DFT results

According to HSE06, Sn3SeTeS in C2 has a computed VBM–CBM gap of 0.0 eV. At the r²SCAN level, Mg4Al3 in C2/m shows a bare conduction-electron plasma energy Ep of 8.00 eV, a smallest principal value of unscreened ħω_p of 7.22 eV, a lowest plasmon energy ħω_pl of 12.95 eV, a plasmonic quality factor −ε1/ε2 at 633 nm of 1.6, an absorptance averaged over the solar spectrum in the opaque limit of 14 % and a visible transmittance T_vis at a film thickness of 10 nm of 13 %. According to r²SCAN, orthorhombic AuLaOTe in Cmme has a V/N of 23 Å³ per atom. At the r²SCAN+rVV10 level, cubic Sr4P (strontium phosphide) in Pm-3m shows a magnetic moment per atom of 0.2 Bohr magnetons per atom. At the r²SCAN level, YbCuW2O8 in P2/c (at 300 K) shows a median group velocity of heat-carrying phonons along the direction of lowest thermal conductivity of 1.3 km s⁻¹ and a median lifetime of the phonons responsible for heat conduction along the hardest heat-flow direction of 5.4 ps. At the r²SCAN level, monoclinic Be3(PO4)2·2H2O in C2/c shows an elastic tensor component C11 of 119 GPa, an elastic tensor component C12 of 19.1 GPa, an elastic tensor component C13 of 48.0 GPa, an elastic tensor component C22 of 139 GPa, an elastic tensor component C23 of 15.5 GPa and an elastic tensor component C33 of 145 GPa. At the r²SCAN+U level, monoclinic BrCe2Cl5 in Pm shows a b-axis hole mass mh,b of 13 m₀. At the r²SCAN level, Cu2HfGa in Fm-3m shows a formation enthalpy of -0.3 eV per atom. According to r²SCAN with spin–orbit coupling, orthorhombic CuScZrSe4 (copper scandium zirconium selenide) in Imma (remark: The undoped crystal's own electrons and holes change the coefficient by 10 μV/K or more up to 10¹⁹ per cm³ at 300 K, up to 10²⁰ at 600 K and up to 10²⁰ at 900 K, and the second set's often at heavier doping and lower temperature too. Those values, of which some even have their sign reversed, hang on the overlap, and on giving electrons and holes the same relaxation time. r2SCAN can close a real gap. HSE06 gives these bands a gap of 0.31 eV) has an intrinsic Seebeck coefficient along the a axis at 300 K of 26 μV K⁻¹, an intrinsic Seebeck coefficient along the a axis at 600 K of 15 μV K⁻¹, an intrinsic Seebeck coefficient along the a axis at 900 K of -8 μV K⁻¹, an intrinsic b-axis thermopower at 300 K of -57 μV K⁻¹, an intrinsic b-axis thermopower at 600 K of -33 μV K⁻¹ and an intrinsic b-axis thermopower at 900 K of -21 μV K⁻¹. According to r²SCAN, the (001) surface of WNi3 in I4/mmm (no spin) has a surface energy of 3.0 J/m². At the r²SCAN level, rhombohedral C2CdO6Rb2 in R-3m shows a phonon contribution to the Helmholtz free energy (T = 50 K) of 86 meV atom⁻¹, a phonon contribution to the Helmholtz free energy (T = 100 K) of 83 meV atom⁻¹, a phonon contribution to the Helmholtz free energy (T = 200 K) of 68 meV atom⁻¹, a phonon contribution to the Helmholtz free energy (T = 298 K) of 47 meV atom⁻¹, a phonon contribution to the Helmholtz free energy (T = 600 K) of -52 meV atom⁻¹ and a phonon contribution to the Helmholtz free energy (T = 1000 K) of -235 meV atom⁻¹. According to r²SCAN, trigonal NaLiMnSe2 (sodium lithium manganese selenide) in P3m1 has a Mn–Se nearest-neighbor distance of 2.50 Å, a Li–Se nearest-neighbor distance of 2.51 Å and a Na–Se nearest-neighbor distance of 2.96 Å.